DFT results

crystal & space group & system & functional & remark & result \\
\hline
Na3LiP2O7 & C2221 & - & DFT (r2SCAN) & - & computed least direct gap 5.93 eV \\
melt-quenched amorphous Si0.37B0.33Al0.3O1.69 & - & - & r²SCAN+rVV10 & a learned potential made the glass & harmonic heat capacity (500 K) 1.05 J/(g K); harmonic heat capacity (600 K) 1.12 J/(g K) \\
Ti2PtN & R-3m, no. 166 & - & PET-OMat-S (machine-learned potential) & - & lowest optical phonon at the zone centre (negative if imaginary) 92.45 cm⁻¹ \\
Ni2RuZnN & P4/mmm, no. 123 & - & DFT (r2SCAN) & - & electrons per atom (filled shells, N 2p) 4.2; band centre from the Fermi level (filled shells, N 2p) -7.47 eV \\
KAgAu & Pmma & - & r²SCAN+rVV10, for the best-conducting or the mean polarisation & - & energy of the lowest plasmon for the best-conducting or the mean polarisation 5.36 eV \\
Ni2ZnSi2 & P-3m1, no. 164 & gap: HSE06 & an index that was given by hand & with an index that was given by hand & mask's difference in best focus between two pitches 10.6 nm; thickness for an optical density of 3 at 193 nm 36 nm; contrast of the mask's dense lines 97.7 %; film's refractive index n at 193 nm 4.50; film's extinction coefficient k at 193 nm 2.61 \\
MoRh3Zn2 & P4/mmm, no. 123 & (101)-oriented surface, 5.4-Å-thick slab & hybrid DFT (HSE06) & doubtful: it includes the strain energy of another functional's geometry & surface energy 2.10 J/m² \\
MnInF3 & P-1, no. 2 & (100)-oriented surface, In-terminated, with F beneath, from the bulk band edges & r²SCAN+U+rVV10 & - & surface electron affinity 3.36 eV \\